[r²SCAN+U shifted to the HSE06 gap] Sr2TaMoO6 in P2_1/c, #14: n_∞ = 2.25, electronic contribution to the dielectric constant = 5.07, optical constant n at 589 nm = 2.40, optical anisotropy Δn in the long-wavelength limit = 0.022, birefringence (λ = 589 nm) = 0.045, lowest photon energy with direct absorption coefficient α_dir ≥ 1 μm⁻¹ = 2.94 eV